DFT results

r2SCAN gives rhombohedral Li6Pt2Cu [R-3m] a colour CIELAB (L*) of 75, a colour CIELAB (a*) of -3, a colour CIELAB (b*) of -7 and a colour CIELAB (C*) of 7.